Calculated properties

Cs<sub>2</sub>PdCl<sub>5</sub> (P4/mmm) by r2SCAN → unit cell volume 267.9 Å³, number of atoms in the cell 8
NiCmO<sub>3</sub> (Pnma) by r2SCAN → volume of the conventional unit cell (20 atoms) 220.6 Å³
Cu<sub>2</sub>CdSiTeS<sub>3</sub> (Cm) by r2SCAN → unit cell volume 337.4 Å³, number of formula units Z 2, volume per atom 21.09 Å³
orthorhombic PdGe by SevenNet-0 (machine-learned potential) → volume of the conventional unit cell (Z = 4) 133.1 Å³, volume per atom 16.64 Å³